1. HfZrTi2S8 (P3m1): PBE+D3(BJ) unit cell volume 238.7 Å³, number of formula units Z 1
2. orthorhombic AsTeCl (Amm2, No. 38): r²SCAN+D4 conventional cell volume (6 atoms) 197.5 Å³
3. orthorhombic Zn₂In₂RhVO₉ (C222₁, No. 20): hybrid DFT (HSE06) unit cell volume (60 atoms) 681.0 Å³, volume per atom 11.35 Å³
4. tetragonal Fe₂Be (I4/mmm, No. 139): DFT (r2SCAN) cell volume (Z = 2) 62.16 Å³, volume per atom 10.36 Å³
5. G-phase Ta₆Fe₁₆Si₇ (Fm3̄m, No. 225): DFT (r2SCAN) cell volume 1453 Å³, number of formula units Z 4
6. rhombohedral CaPt₅Bi₆ (R32, No. 155): DFT (PBEsol) unit cell volume (hexagonal axes) 855.2 Å³, number of formula units Z 3
7. Ni3Cu2Ag3Sn4 (P2/m): DFT (PBE) unit cell volume (12 atoms) 212.4 Å³, volume per atom 17.70 Å³
8. monoclinic Y₆S₃Te₅Se (Cm, No. 8): r²SCAN+D3(BJ) unit cell volume 915.8 Å³, number of atoms in the cell 30
9. monoclinic ordered Na₀.₅Li₀.₅AuPbTe₂ (P2, No. 3): optB86b-vdW cell volume 300.2 Å³, number of atoms in the cell 10
10. Ti2WAl3 (P-3m1): PET-OMAD-S (machine-learned potential) unit cell volume (Z = 1) 92.59 Å³
11. cubic LiZrPdGa (F4̄3m, No. 216): DFT (PBEsol) cell volume V (16 atoms) 245.2 Å³
12. full-Heusler VRu₂Ga: SCAN unit-cell volume 210.4 Å³, number of formula units Z 4
13. hexagonal HfCuGa (P6₃/mmc, No. 194): DFT (r2SCAN) unit cell volume (6 atoms) 95.81 Å³, volume per atom 15.97 Å³
14. MnP-type NiSi (Pnma): hybrid DFT (HSE06) volume of the conventional unit cell 94.48 Å³, number of atoms in the cell 8
15. tetragonal Sr₂IrCrO₆ (P4/mmm, No. 123): PBE+U unit-cell volume (Z = 1) 124.4 Å³
16. monoclinic GeSiO₄ (P2₁, No. 4): PET-MAD-S 1.6 (machine-learned potential) unit cell volume 174.2 Å³, number of formula units Z 2
17. tetragonal LiBO₂: hybrid DFT (HSE06) unit-cell volume (Z = 4) 113.6 Å³
18. orthorhombic ZrPtZn₂ (Cmcm, No. 63): DFT (PBEsol) volume of the unit cell (Z = 4) 257.6 Å³
19. KGaW6Te6 (P-6): DFT (r2SCAN) cell volume 369.2 Å³, number of formula units Z 1
20. orthorhombic Ag₂In (Amm2, No. 38): PET-OMat-S (machine-learned potential) conventional cell volume (12 atoms) 237.4 Å³
21. orthorhombic Ta₃Mn₃Ir₃Al₂Tl (Imm2, No. 44): DFT (r2SCAN) conventional cell volume 351.5 Å³, number of atoms in the cell 24
22. trigonal NbWS₃Te (P3m1, No. 156): DFT-LDA cell volume (Z = 1) 114.3 Å³
23. L10 IrMn: DFT (PBEsol) volume of the unit cell 25.28 Å³, number of atoms in the cell 2
24. cubic NaAg₃ZrSe₄ (P4̄3m, No. 215): GAM unit cell volume 277.2 Å³, number of formula units Z 1, volume per atom 30.80 Å³
25. SrGaTaO5 (C2/c): DFT (r2SCAN) cell volume (32 atoms) 436.5 Å³
26. monoclinic Ti₅Al₇ (C2/m, No. 12): DFT (r2SCAN) unit cell volume (Z = 4) 763.7 Å³
27. rhombohedral Al₅Ga₂N₇ (R3m, No. 160): DFT (PBEsol) unit cell volume (hexagonal axes, Z = 3) 450.9 Å³, volume per atom 10.74 Å³
28. C6H8B2Te4 (P-1): HSE06+D3 unit cell volume (Z = 1) 352.7 Å³
29. trigonal Al₂PSb (P3m1, No. 156): DFT (PBEsol) unit cell volume 98.34 Å³, number of formula units Z 1, volume per atom 24.59 Å³
30. orthorhombic Ru₄Al₅Ge (Cmmm, No. 65): PET-OMat-S (machine-learned potential) unit cell volume 277.2 Å³, number of formula units Z 2
31. rhombohedral LaLu₄AgS₈ (R3m, No. 160): PET-OMat-S (machine-learned potential) volume of the unit cell (hexagonal axes, Z = 3) 1076 Å³
32. Sc2N (P-3m1): LAK conventional cell volume (3 atoms) 49.87 Å³